First-principles data

[r²SCAN+rVV10] FeC6H2O4N2·2H2O (space group P-1): highest spin moment in any atom-centred sphere = 3.64 μ_B
[r²SCAN with spin–orbit coupling] MoCaSr2O6 (space group Pmmn), valence-band holes: Seebeck coefficient at 300 K and a carrier concentration of 1e+18 cm⁻³ = 648 uV/K, Seebeck coefficient at 300 K and a carrier concentration of 1e+19 cm⁻³ = 450 uV/K, Seebeck coefficient at 300 K and a carrier concentration of 1e+20 cm⁻³ = 259 uV/K, Seebeck coefficient at 300 K and a carrier concentration of 1e+21 cm⁻³ = 97 uV/K
[r2SCAN] NiAs-type platinum monobismuthide: plasma energy ħω_p = 7.21 eV, r.m.s. Fermi speed = 10.2 ×10⁵ m/s, ρ0 × λ = 9.92 ×10⁻¹⁶ Ω m², ħω_p,min = 6.56 eV, maximum Drude plasma frequency = 7.52 eV, resistivity scaling figure of merit ρλ for the best axis = 9.01 ×10⁻¹⁶ Ω m²
[r²SCAN+D4] HfBr (space group R-3m): cell volume per atom = 24.6 Å³ per atom
[r²SCAN+D3(BJ)] PNO2Br6 (space group C2/m): cell volume per atom = 25.2 Å³ per atom
[r²SCAN's bands fitted to HSE06's (with spin-orbit coupling)] Ag2InGaTe4 (space group I-4), temperature: 600, bands: hse06, carriers: holes, doping: 19: band-gap energy of the bands employed, from HSE06 with spin-orbit coupling (SOC) = 0.88 eV
[r2SCAN] PdLi4SbO6 (space group C2): energy above the convex hull = 51 meV per atom, cohesive energy (E_coh) = 4.21 eV atom⁻¹, density ρ = 5.08 g/cm³, formation enthalpy with spin-orbit coupling = -1.708 eV atom⁻¹
[HSE06] Si3C (space group R3), B_C (site 3 of 3), 1-in-12 replacement (remark: doubtful): total spin magnetic moment of the cell = 0.500 μ_B, maximum local spin moment = 0.041 μ_B
[r2SCAN] YBa2O3F (space group P4/nmm) (remark: without LO-TO splitting): maximum zone-center phonon frequency (no LO-TO splitting) = 565 1/cm
[HSE06] C14H20CaO2 (space group Fdd2): theoretical minimum direct band gap = 5.04 eV, theoretical band gap with SOC = 5.01 eV
[HSE06] HgMgLiP (space group F-43m): theoretical smallest valence-to-conduction band gap at the same k-point = 0.380 eV
[HSE06] Ru3As2 (space group P-3m1), with the lattice vectors of Ru3P2: lowest q = 0 optical phonon frequency ν_opt (minus sign if imaginary) = 161.7 1/cm
[HSE06] P3Cl14Br (space group I4/m), uniaxial strain ∥ [110]: -1% (remark: doubtful): hole eff. mass (directional harmonic avg.) = 6.198 m0
[r2SCAN] Ca5Sr4Ba4 (space group I4/m): cell volume per atom = 54.2 Å³ per atom
[rVV10] ReVS3Se (space group P3m1): compression modulus = 51 GPa
[r2SCAN] lanthanum pentaphosphide (space group P2_1/m): mean Bader charge on lanthanum atoms = 1.78 e, mean Bader charge on phosphorus atoms = -0.36 e